r2SCAN+rVV10 predicts that C11H11ClN2O in P21 has an electron effective mass of 10.00 electron masses.
r2SCAN+U+rVV10 predicts that Cr2PbRb3Br9 in Cm has an electron effective mass of 0.83 electron masses.